First-principles data

## Rb₂Hg₂PdCl₈ in C2/m, free holes
r2SCAN + SOC results
remark: The holes are so heavy that they may hop rather than move in bands, which the calculation assumes
maximum S²σ/τ at 300 K: 2.5 ×10¹⁰ W/(m K² s)
maximum S²σ/τ at 600 K: 1.5 ×10¹⁰ W/(m K² s)
maximum S²σ/τ at 900 K: 1.2 ×10¹⁰ W/(m K² s)

## ZrRu(110) (Pm3̄m) with a Sr(101̄0) (P6₃/mmc) overlayer
r2SCAN+rVV10 results
work of separation W_sep: 1.84 J/m2
shortest interatomic distance across the interface: 2.85 Å
Φ(film) − Φ(substrate): -1.65 eV

## MnNi₄Pt in Cmmm
r²SCAN results
real dielectric function ε1(633 nm): -11
imaginary part of the relative permittivity at 633 nm: 27

## Na₂CaPd₂O₆ in C2/m
r²SCAN results
principal component of the electric field gradient at the sodium site: -1.19 ×10²¹ V/m²
electric field gradient asymmetry η at the sodium nucleus: 0.67
abs(CQ) for Na: 2.99 MHz
highest Na NQR frequency: 1.60 MHz
principal component of the electric field gradient at the calcium site: 3.62 ×10²¹ V/m²
electric field gradient asymmetry η at the calcium nucleus: 0.06

## Zn₃TeSe₂ in Cc, conduction-band electrons
HSE06 + SOC results
Seebeck coefficient at 900 K and a carrier concentration of 1e+18 cm⁻³: -380 μV K⁻¹
Seebeck coefficient at 900 K and a carrier concentration of 1e+19 cm⁻³: -193 μV K⁻¹
Seebeck coefficient at 900 K and a carrier concentration of 1e+20 cm⁻³: -67 μV K⁻¹

## PbGa₂NpCl₈ in P2/m
r2SCAN+rVV10 shifted to the HSE06 gap results
refractive index at 589 nm for light polarized at 42° to a: 2.12
n (E ∥ b, λ = 589 nm): 2.28
n (λ = 589 nm, E at 45° to c): 2.47

## CaBe₂V₂O₈ in P3̄, temperature: 300
Boltzmann equation in PET-MAD, on a structure that the potential relaxed and DFT didn't results
off-diagonal share of the lattice thermal conductivity at 300 K in an MLIP-based BTE calculation: 3.21 %
4ph share of the total scattering rate of heat-carrying phonons at 300 K (phonon BTE with an ML potential): 6.1 %
phonon mean free path at which the normalized cumulative κL reaches 0.5 (BTE with an MLFF, T = 300 K): 25.6 nm
MLIP lattice thermal conductivity in the a direction at 300 K from the phonon BTE: 9.08 W/m-K
lattice thermal conductivity along the b axis at 300 K from the Boltzmann transport equation with a machine-learning potential: 9.08 W/m-K
c-axis lattice thermal conductivity at 300 K from the Boltzmann transport equation with a machine-learned potential: 6.65 W/m-K

## ZnO₂ in Pa3̄
r²SCAN results
dimensionless Fröhlich coupling strength for electrons: 3.51
electron polaron stabilization energy: 196 meV
polaron effective mass m*p (electron): 4.4 m_0
Fröhlich electron-phonon coupling parameter for holes: 3.06
Eb (hole polaron): 169 meV
polaron mass for holes: 2.5 m_0

## Sc₅Mg₂RuRh₂ in P4/mbm
r²SCAN results
principal component of the electric field gradient at the magnesium site: 0.62 ×10²¹ V/m²
electric field gradient asymmetry η at the magnesium nucleus: 0.55
abs(CQ) for Mg: 3.00 MHz
highest Mg NQR frequency: 0.855 MHz
principal component of the electric field gradient at the ruthenium site: -9.11 ×10²¹ V/m²
electric field gradient asymmetry η at the ruthenium nucleus: 0.00

## LaAg₂Ga₂ in I4/mmm
r²SCAN results
DOS near EF (about ±0.2 eV): 0.498 states/eV per atom
orientationally averaged unscreened plasma frequency: 5.559 eV
bare in-plane plasma frequency ωp,ab: 4.953 eV
bare c-axis plasma frequency ωp,c: 6.606 eV
orientationally averaged ρλ figure of merit: 12.44 10⁻¹⁶ Ω m²
basal-plane ρλ: 15.04 10⁻¹⁶ Ω m²

## ReF7 in P-1
r2SCAN+rVV10 results
first-neighbor distance r(Re–F): 1.83 Å

## V₆Mo in R3̄
r²SCAN results
wavelength at the reflectance minimum: 430 nm
reflectivity at the dip wavelength: 51 %

## CaBiCr2O8 in I-4m2, (101) surface, ending in O over CrO and 2 O
r²SCAN results
work function Φ: 6.05 eV

## MgMnSi₂O₆ in C2/c, at 300 K
r2SCAN+U results
Λ_median of heat-carrying phonons: 12 nm
median group velocity of heat-carrying phonons: 3.5 km s⁻¹
median phonon scattering time for heat-carrying modes: 3.2 ps

## Ba9Ge4O in I4/m
r2SCAN shifted to the HSE06 gap results
static index of refraction (electronic only): 4.19
optical permittivity ε_opt: 17.6
index of refraction n for 589 nm light: 2.91
optical anisotropy Δn in the long-wavelength limit: 0.128
Δn(589 nm): 0.443
direct absorption onset at α = 1 μm⁻¹: 0.59 eV

## Rb₂AgNbS₄ in Fddd, titanium substituting for niobium (Ti_Nb), in the growth that favours it most
r2SCAN+rVV10 with HSE06 band edges results
charge-state -1 formation energy (EF at the VB maximum): 1.81 eV

## CaTaO2N in Pmc21
r²SCAN results
lattice contribution to the thermal conductivity along a at 300 K (Boltzmann transport, r2SCAN functional): 4.13 W/m-K
κ_lat,b (300 K, BTE, r2SCAN): 3.34 W/m-K
c-axis lattice thermal conductivity at 300 K from the Boltzmann transport equation with r2SCAN: 4.22 W/m-K
mean free path above which phonons carry half of the heat at 300 K (Boltzmann transport, r²SCAN): 18.7 nm
r2SCAN-BTE orientationally averaged lattice thermal conductivity at 300 K in the isotopically pure limit: 3.92 W/m-K
4ph scattering rate Γ_4ph normalised by the total rate for heat-carrying modes at 300 K (BTE with r2SCAN force constants): 7.5 %

## Y₂Au in Pnma
r²SCAN results
ħω_ph at 50% of cumulative ρ(77 K): 9.1 meV

## W(110) (Im3̄m) with a TaRu(101) (P4/mmm) overlayer
r2SCAN+rVV10 results
work of separation W_sep: 6.07 J/m2
shortest interatomic distance across the interface: 2.73 Å
Φ(film) − Φ(substrate): -0.377 eV

## Sr₂FeNbO₆ (100) surface in Fm3̄m, top layer Sr₂O₂, then FeNbO₄, from the bulk band edges
HSE results
surface ionization potential: 4.93 eV

## MoO₃ in Pc
r2SCAN and r2SCAN+rVV10 results
highest longitudinal-optic (LO) polar mode frequency: 1019 cm^-1

## L21 Zr₂TiAl (111) surface, top layer Ti, then Zr and, on the other side, top layer Zr, then Al
r²SCAN results
mean E_surf: 1.96 J/m2
average tensile surface stress (τ11 + τ22)/2: 1.5 N/m

## Rb₄PdAs₂S₈ in P1̄
r2SCAN+rVV10 results
mean Bader charge on rubidium atoms: 0.83 e
mean Bader charge on palladium atoms: 0.36 e
mean Bader charge on arsenic atoms: 1.18 e
mean Bader charge on sulfur atoms: -0.76 e

## CdSb2 in Pna21, (010) surface, ending in Cd over Sb and Sb
r2SCAN+rVV10 results
E_surf: 0.52 J/m2

## ordered W₀.₅Mo₀.₅Cr in Fm3̄m
r²SCAN results
first-neighbor distance r(Mo–Cr): 2.61 Å
first-neighbor distance r(W–Cr): 2.61 Å

## Ta2V in Cmcm
r²SCAN results
unscreened intraband plasma energy: 2.66 eV
lowest of the three principal unscreened plasma energies: 2.10 eV
lowest bulk plasmon energy: 21.86 eV
solar absorptance αs (opaque): 38 %
fraction of daylight transmitted by a 10-nm-thick film: 11 %
spectral extent of optical hyperbolicity: 0.00 eV

## hexagonal CrSi₂, free holes
r2SCAN + SOC results
remark: The undoped crystal's own electrons and holes change the coefficient by 10 μV/K or more up to 10¹⁹ per cm³ at 600 K and up to 10²⁰ at 900 K, and the second set's often at heavier doping and lower temperature too. Those values hang on the gap, and on giving electrons and holes the same relaxation time. HSE06 gives these bands a gap of 1.37 eV
Seebeck coefficient at 600 K and a carrier concentration of 1e+18 cm⁻³: 248 μV K⁻¹
Seebeck coefficient at 600 K and a carrier concentration of 1e+19 cm⁻³: 500 μV K⁻¹
Seebeck coefficient at 600 K and a carrier concentration of 1e+20 cm⁻³: 327 μV K⁻¹
Seebeck coefficient at 600 K and a carrier concentration of 1e+21 cm⁻³: 159 μV K⁻¹

## InAl₂N₃ in Cmc2₁, temperature: 300, mass of: In, mass: 27.0
Boltzmann equation in r2SCAN, with In's mass set to 27 results
coherence fraction κC/(κP + κC) at 300 K from r2SCAN BTE calculations with one element's mass modified: 0.00 %
4-phonon to total scattering rate ratio τ_4ph⁻¹/τ_tot⁻¹ for heat-carrying modes with one element's mass rescaled (phonon BTE, r2SCAN, 300 K): 3.0 %
phonon mean free path at 50% cumulative lattice thermal conductivity at 300 K (BTE, r2SCAN, one element's mass changed): 320.0 nm
BTE-calculated LTC along the a axis at 300 K using r2SCAN with one element assigned a different mass: 117.47 W/m-K
phonon thermal conductivity along the b axis at T = 300 K from r²SCAN Boltzmann transport calculations with the mass of one atomic species modified: 129.99 W/m-K
r²SCAN Boltzmann transport lattice thermal conductivity κ_lat along c at 300 K with an artificial mass for one element: 130.11 W/m-K

## YRuO₃ (100) surface in Pnma, top layer 2 O, then Y, from the bulk band edges
r²SCAN results
surface EA: 4.17 eV

## Mg₃V₂O₈ in R3̄m, free holes
HSE06 + SOC results
maximum S²σ/τ at 300 K: 25 ×10¹⁰ W/(m K² s)
maximum S²σ/τ at 600 K: 37 ×10¹⁰ W/(m K² s)
maximum S²σ/τ at 900 K: 43 ×10¹⁰ W/(m K² s)

## YCoB4 in I4/mmm
r²SCAN results
unscreened intraband plasma energy: 1.81 eV
lowest bulk plasmon energy: 19.79 eV
solar absorptance αs (opaque): 51 %
fraction of daylight transmitted by a 10-nm-thick film: 25 %
spectral extent of optical hyperbolicity: 0.00 eV
mean interband ε″ (800–2500 nm): 21

## RbYTe₂ (101̄0) surface in P6₃/mmc, top layer Rb (out of RbTe₂), then 2 Te (out of RbTe₂) and 2 Y
r2SCAN+rVV10 results
E_surf: 0.46 J/m2